Q: What does r2SCAN+rVV10 with HSE06 band edges give for an orthorhombic phosphorus pentoxide (100)/cubic indium arsenide (110) heterostructure?
A: The Ev(P2O5) - Ev(InAs) is -5.85 eV and the Ec(P2O5) - Ec(InAs) is 1.47 eV.

Q: What does r2SCAN give for BeAl2S4 (space group I-4)?
A: The ΔEf is -1.24 eV atom⁻¹.

Task: estimate the r2SCAN+U result for Zn2VO4 (space group Imma) (T/K = 300).
Answer: lattice thermal conductivity 6.8 W/(m·K), isotopically pure κph 6.9 W/(m·K), lattice thermal conductivity κL for 100 nm grains 4.5 W/(m·K), lattice thermal diffusivity (D_lat) 2.2 mm²/s, ρc_v 3.06 MJ/(m³ K) and heat-capacity-weighted anharmonic linewidth (% of frequency) 3.6

Task: estimate the r2SCAN+U+rVV10 result for K3NaCr2Br9 (space group P-3m1).
Answer: formation energy relative to the convex hull 55 meV/atom and density 3.64 g cm⁻³

Q: What does PBEsol give for a (010)-oriented surface of Y3RhNi (space group P21/m) (film thickness 11.8 Å)?
A: The E_vac − EF is 3.15 eV.

Task: estimate the r2SCAN+rVV10 result for ZrSSe on PtTe2 (remark: unreliable, as it has next to no gap).
Answer: binding energy Eb 14.9 meV/Å², vertical distance between the layers 3.51 Å and potential step due to the interface dipole 0.399 eV

Task: estimate the r2SCAN result for Ti4V9 (space group R-3m).
Answer: N(EF) 1.55 per eV per atom

Task: estimate the r2SCAN with HSE06 band edges result for a F substitutional on S in Cu2CdGeTeS3 (space group Cm) (2a site, fractional coordinates 0.88, 0, 0.73, growth limit where the defect forms most readily).
Answer: energy of formation for net charge +1 with the electron chemical potential at the VBM 0.52 eV and energy of formation for net charge -1 with the electron chemical potential at the VBM 1.79 eV

Q: What does r2SCAN+U give for Sr2Fe2(PO4)3F2 (space group P-1)?
A: The Bader partial charge averaged over Sr sites is 1.73 e, the Bader partial charge averaged over Fe sites is 2.07 e, the Bader partial charge averaged over P sites is 3.89 e, the Bader partial charge averaged over O sites is -1.47 e and the Bader partial charge averaged over F sites is -0.83 e.

Task: estimate the HSE06 + spin-orbit coupling result for p-type carriers in beta′-Mg9Si5.
Answer: Seebeck coefficient (1e+18 cm⁻³ doping, 600 K) -28 uV/K, Seebeck coefficient (1e+19 cm⁻³ doping, 600 K) 155 uV/K, Seebeck coefficient (1e+20 cm⁻³ doping, 600 K) 150 uV/K and Seebeck coefficient (1e+21 cm⁻³ doping, 600 K) 81 uV/K

Task: estimate the r2SCAN+rVV10 result for Ba6TeSe2S3 (space group C2/m).
Answer: Bader partial charge averaged over Ba sites 1.44 e, Bader partial charge averaged over Te sites -1.37 e, Bader partial charge averaged over Se sites -1.44 e and Bader partial charge averaged over S sites -1.47 e

Task: estimate the PBEsol result for HfMo2C3 (space group P-3m1).
Answer: ΔEf -0.31 eV atom⁻¹

Task: estimate the HISS result for SbScO3 (space group R3m).
Answer: V/N 14.6 A^3/atom

Q: What does r2SCAN give for GdZr2F11 (space group Ibam)?
A: The formation energy relative to the convex hull is 9 meV/atom, the cohesive energy per atom is 5.93 eV atom⁻¹ and the density is 4.38 g cm⁻³.

Q: What does r2SCAN give for ScPaGeO6 (space group P-31c)?
A: The formation energy relative to the convex hull is 75 meV/atom, the cohesive energy per atom is 6.61 eV atom⁻¹, the density is 6.82 g cm⁻³ and the formation energy per atom including spin-orbit coupling is -3.143 eV atom⁻¹.

Task: estimate the r2SCAN with HSE06 band edges result for a Sn substitutional on Bi in RbBiCr4O14 (space group P21/c).
Answer: luminescence band width at 300 K for capture of a hole by the defect with charge -1 0.56 eV

Q: What does r2SCAN give for NaNbO2 (space group P63/mmc) (remark: without LO-TO splitting)?
A: The top zone-centre optical mode is 698 cm-1.

Task: estimate the r2SCAN + spin-orbit coupling result for indium(III) selenide (In2Se3) (space group Imm2) (remark: The undoped crystal's own electrons and holes change the coefficient by 10 μV/K or more up to 10¹⁸ per cm³ at 600 K and up to 10¹⁹ at 900 K, and the second set's often at heavier doping and lower temperature too. Those values, of which some even have their sign reversed, hang on the gap, and on giving electrons and holes the same relaxation time. r2SCAN usually makes a gap too narrow. HSE06 gives these bands a gap of 1.14 eV).
Answer: S_undoped(600 K) -384 uV/K and S_undoped(900 K) -261 uV/K

Q: What does r2SCAN give for La2AgZn5 (space group Cmcm)?
A: The V/N is 21.0 A^3/atom.

Task: estimate the r2SCAN + spin-orbit coupling result for holes in PrCoAl4 (space group Pmma) (remark: The undoped crystal's own electrons and holes change the coefficient by 10 μV/K or more up to 10²¹ per cm³ at 300 K, up to 10²¹ at 600 K and up to 10²¹ at 900 K, and the second set's often at heavier doping and lower temperature too. Those values, of which some even have their sign reversed, hang on the overlap, and on giving electrons and holes the same relaxation time. In the DFT code and without spin-orbit coupling, HSE06 gives these bands no gap).
Answer: Seebeck coefficient (1e+18 cm⁻³ doping, 900 K) -6 uV/K, Seebeck coefficient (1e+19 cm⁻³ doping, 900 K) -6 uV/K, Seebeck coefficient (1e+20 cm⁻³ doping, 900 K) -4 uV/K and Seebeck coefficient (1e+21 cm⁻³ doping, 900 K) 17 uV/K

Q: What does r2SCAN give for MnRhSb (space group F-43m)?
A: The volume-specific absorption cross-section σ_abs/V of a small sphere in H₂O (400–700 nm) is 15 μm²/μm³ and the volume-specific absorption cross-section σ_abs/V of a small sphere in H₂O (700–1350 nm) is 13 μm²/μm³.

Q: What does r2SCAN+rVV10 with HSE06 band edges give for a tetragonal indium(101) contact to trigonal germanium nitride (10-10) (remark: this method failed a lab check: a barrier's change between two metals on one substrate)?
A: The electron barrier height is 2.11 eV and the hole barrier height is 1.71 eV.

Q: What does r2SCAN give for a (010)-oriented surface of ordered Mg0.5Zn0.5O (space group Pmc21) (terminated by ZnO over MgO, from the bulk band edges)?
A: The surface ionization potential (IP) is 6.65 eV.

Q: What does r2SCAN+rVV10 give for KIn2Sn2Br7 (space group Imm2)?
A: The potassium electric field gradient (Vzz) is -0.67 ×10²¹ V/m², the K quadrupolar asymmetry parameter ηQ is 0.11, the size of the K NMR quadrupolar coupling CQ is 0.973 MHz, the highest nuclear quadrupole resonance frequency of potassium is 0.487 MHz, the indium electric field gradient (Vzz) is -5.63 ×10²¹ V/m² and the In quadrupolar asymmetry parameter ηQ is 0.07.

Q: What does PBEsol give for NaScAg2Cl6 (space group R3) ((0001)-plane biaxial strain: +0.75%)?
A: The lowest zone-center optical phonon frequency (negative if imaginary) is 34.87 cm-1, the relative permittivity εr (electronic contribution, averaged over directions) is 3.877, the long-wavelength refractive index n∞ averaged over polarisation directions is 1.969 and the optical anisotropy Δn (ne − no) is -0.043.

Task: estimate the r2SCAN+rVV10 result for Fr2Rb2CuO2 (space group C2/m).
Answer: reflectance (λ = 450 nm) 8 %, reflectance (λ = 550 nm) 6 %, reflectance (λ = 633 nm) 6 % and reflectance (λ = 650 nm) 6 %

Task: estimate the r2SCAN result for HfInB (space group P-6m2).
Answer: ΔEf -0.61 eV atom⁻¹

Q: What does r2SCAN+U give for TlNiPdF5 (space group Imma)?
A: The dNN(Pd–F) is 1.97 Å, the dNN(Ni–F) is 2.00 Å and the dNN(Tl–F) is 2.80 Å.

Task: estimate the r2SCAN result for ScCm2NbO7 (space group Imma).
Answer: formation energy relative to the convex hull 32 meV/atom, cohesive energy per atom 6.91 eV atom⁻¹, density 8.46 g cm⁻³, total magnetic moment 0.00 μB per formula unit and formation energy per atom including spin-orbit coupling -3.452 eV atom⁻¹

Q: What does HSE06 give for CsHoCoSe3 (space group Cmcm) (remark: 4f levels left out)?
A: The calculated band-gap energy is 2.16 eV.

Task: estimate the r2SCAN+rVV10, from the optical spectrum result for BiScSe2 (space group R-3m).
Answer: Drude plasma energy ħω_p 4.09 eV

Q: What does r2SCAN+rVV10 give for Sr2SnC3 (space group P-1)?
A: The magnetic moment is 0.00 μ_B/atom.